According to r²SCAN, monoclinic Ta$_{3}$HfO$_{8}$ (space group P2/c) has a calculated electronic band gap of 0.00 eV.